- Ga2Hf5N3 [R-3m, #166]: DFT-r2SCAN pressure coefficient dω/dp of the highest optical phonon 4.0 cm-1/GPa, Grüneisen parameter of the highest-frequency mode 1.36, minimum Grüneisen coefficient of vibrational modes with wavenumbers of at least 50 cm-1 1.36, bulk modulus (K) 186 GPa